[r2SCAN] orthorhombic O4Pr2SiTe, evaluated at temperature T = 600 K: frequency below which heat is carried (50%) = 58 cm-1, frequency below which heat is carried (90%) = 250 cm-1